Computed values

| Formula | Space group | Functional | Remark | Result | lab value |
|---|---|---|---|---|---|
| CoPdIn₂ | P4/mmm | r²SCAN | - | distance to the convex hull 164 meV per atom; cohesive energy (E_coh) 3.61 eV/atom; electronic DOS g(E_F) 0.37 per eV per atom; Sommerfeld parameter γ from the bare DOS at E_F 3.48 mJ/(mol K²); ρ 9.99 g/cm3 | - |
| TiAu₂Zn | P4/mmm | PBEsol+DMFT | - | Sommerfeld constant 9.992 mJ/(mol K²) | - |
| Ta₂O₅–SiO₂ glass (50.4 mol% Ta₂O₅, 49.6 mol% SiO₂) | - | r²SCAN+rVV10 | a learned potential made the glass | vibrational entropy at 300 K 2.21 k_B per atom; vibrational zero-point energy 81.8 meV per atom | - |
| UFeAl | Amm2 | r²SCAN | - | distance to the convex hull 117 meV per atom; cohesive energy (E_coh) 4.68 eV/atom; electronic DOS g(E_F) 1.12 per eV per atom; Sommerfeld parameter γ from the bare DOS at E_F 7.92 mJ/(mol K²); ρ 10.24 g/cm3; E_form (SOC) -0.135 eV/atom | UFeAl (P-62m): formation enthalpy -74.1 kJ/mol (high-temperature calorimetry) |